## YTa3O9 in P2_1/m
DFT-r2SCAN results
conventional cell volume: 321.9 Å³
number of formula units Z: 2

## BaRu3Cu2 in P6/mmm
DFT (LDA) results
unit-cell volume: 97.90 Å³
number of formula units Z: 1

## Lu12Ni2Sn3 in I4/mmm
DFT-PBE results
volume of the unit cell: 868.7 Å³
number of atoms in the cell: 34

## CeFe2Al3 in P6/mmm
SevenNet-0 (machine-learned potential) results
remark: not the ground state
cell volume V: 97.97 Å³
number of atoms in the cell: 6